GaCu3Y2O6 (No. 12) | a learned potential, Reuss's bound at 300 K, on a structure that the potential relaxed and DFT didn't | MLIP-predicted bulk modulus (Reuss average) at 300 K: 131.3 GPa